Computed values

Formula & Space group & Method & Remark & Result \\
\hline
pyrite-type magnesium peroxide & - & HSE06 & - & cell volume V (Z = 4) 112.8 Å³ \\
olivine-type CaCoGeO4 & - & r2SCAN+U & - & unit cell volume (Z = 4) 361.5 Å³; volume per atom 12.91 Å³ \\
Si13Se2 & P-4m2 & r2SCAN+rVV10 & - & volume of the unit cell (15 atoms) 318.4 Å³ \\
tetragonal CdMg2Cu2 & I4/mmm & PBEsol & - & unit cell volume (10 atoms) 179.4 Å³ \\
orthorhombic CaPbGeO4 & Fdd2 & SevenNet-0 (machine-learned potential) & - & unit cell volume 872.3 Å³; number of atoms in the cell 56; volume per atom 15.58 Å³ \\
Cu2Ga2Se2TeS & C2 & r2SCAN & - & unit cell volume 355.6 Å³; number of formula units Z 2 \\
orthorhombic Hf3Ir5 & Pbam & r2SCAN & - & unit cell volume 261.8 Å³; number of atoms in the cell 16 \\
rhombohedral Mg2ScSbO6 & R3 & r2SCAN & - & unit cell volume (hexagonal axes, 30 atoms) 331.5 Å³ \\
rhombohedral ZrVFe3Co & R3m & PBEsol & doubtful & cell volume (hexagonal axes, 18 atoms) 223.3 Å³ \\
tetragonal BaAu2ZnGa & I-4m2 & PET-OMat-S (machine-learned potential) & - & volume of the unit cell 238.3 Å³; number of formula units Z 2 \\
tetragonal Sn4PbTe5 & I4/m & PBEsol & - & cell volume V (20 atoms) 627.1 Å³; volume per atom 31.35 Å³ \\
monoclinic Pt2Ni2GeSi3 & Pm & PBE & - & unit cell volume 113.6 Å³; number of formula units Z 1; volume per atom 14.20 Å³ \\